DFT results

| formula | space group | system | functional | remark | result |
|---|---|---|---|---|---|
| CCoGd | #131 | - | DFT-r2SCAN | - | magnetic moment 0.00 μ_B/atom |
| hafnium-silicon-nitrogen-oxygen glass (18.2 at.% Hf, 18.2 at.% Si, 18.2 at.% N and 45.5 at.% O) | - | C-for-N substitution (C_{N}), averaged over sites, EF = E_VBM, chemical potentials from graphite and the N2 molecule | DFT-r2SCAN | the same calculation in HSE06 failed its lab check in oxides; a learned potential made the glass | formation energy of the +2 charge state 2.58 eV; formation energy of the +1 charge state 3.37 eV; formation energy of the 0 charge state 4.23 eV; formation energy of the -1 charge state 5.44 eV |
| F8NiSb2 (11-1) surface | #15 | top layer a half layer of F, then Sb | r²SCAN+U | - | local magnetic moment of the topmost Ni atoms 1.74 μB |
| Ba2InLuSe5 | #36 | - | r²SCAN+rVV10 and r²SCAN | - | ⟨ħω_LO⟩ 21 meV |
| wadeite-type O9Rb2Si3Sn | - | - | DFT-r2SCAN | - | electronic contribution to the dielectric constant 2.67; ε_ion 3.98; refractive index 1.63; double refraction 0.009; reflectivity below the band gap 0.058; electronic polarizability 18.2 Å³ per formula unit |
| Cs3PuO4(OH)2·H2O | #14 | - | DFT-r2SCAN | - | E above hull 0.0 meV/atom; E_coh per atom 4.12 eV/atom; calculated density 5.10 g cm⁻³; energy of formation including the spin-orbit interaction -1.853 eV/atom |
| SrLa2Mg | P4mm | - | DFT-r2SCAN | - | local magnetic moment on Mg -0.07 μB |
| rhombohedral cesium germanium bromide | #160 | - | r²SCAN+rVV10 shifted to the HSE06 gap | - | real part of the refractive index at 589 nm with the electric field perpendicular to c 2.59; RI at 589 nm (along c) 2.53 |